Computed values

## MnP-type PdGe in Pnma
r²SCAN results
total spin moment: 0.00 μB/formula unit

## tetragonal Co5Ga4Ti in P4/mmm
r²SCAN results
total magnetization per formula unit: 0.00 Bohr magnetons

## Hf2Co3Zn in P-3m1
GGA-PBEsol results
remark: another spin order may be lower
magnetic moment per formula unit: 0.86 μB

## trigonal KNa3S4 in P-3m1
r²SCAN results
magnetic moment: 0.00 μB per formula unit

## G-phase Co16Sc6Si7
r²SCAN results
net magnetic moment: 0.00 μB/formula unit

## rhombohedral Co3Th in R-3m
r²SCAN results
magnetic moment: 0.00 μB per formula unit

## orthorhombic NiPt3 in Pmm2
r²SCAN results
magnetic moment: 1.82 μB per formula unit

## tetragonal Ba3NSn in P4/mmm
HSE results
net moment per formula unit: 0.31 μB

## monoclinic AgInO8S2 in C2/m
r2SCANh results
magnetic moment per formula unit: 0.00 μB

## K2UCl6 in I4/mmm
r2SCAN+rVV10 results
remark: the magnetic order is undecided
net moment per formula unit: 0.00 μB

## monoclinic Cl6Pb2V in C2/m
rVV10 results
remark: another spin order may be lower
total spin moment: 3.00 μB/formula unit

## tetragonal LaPt2Si2 in P4/nmm
r²SCAN results
total spin moment per formula unit: 0.00 μB

## tetragonal LiN4Y4 in I4/mmm
r²SCAN results
remark: the magnetic order is undecided
total magnetic moment: 0.95 μB/formula unit

## orthorhombic AlGa2Ni3 in Cmmm
r²SCAN results
magnetic moment: 0.00 μB per formula unit

## tetragonal GaPtTi2 in P4/mmm
r²SCAN results
net magnetic moment: 0.00 μB per formula unit

## Sc3Mn4Fe14In4Sn14 in Cmmm
r²SCAN results
net moment per formula unit: 0.00 μB